Simulation summary

## monoclinic GeAsP (No. 5)
r2SCAN and r2SCAN+rVV10 results
largest electro-optic tensor element r_ij: 2.22 pm/V
(n³r)_max: 60.7 pm/V
max. EO figure of merit n³r/ε_r (ε_r parallel to the field): 5.99 pm/V

## tetragonal Nb2La2BaO9 (No. 139)
r2SCAN results
remark: doubtful: it includes the strain energy of another functional's geometry
heat of formation: -3.40 eV atom⁻¹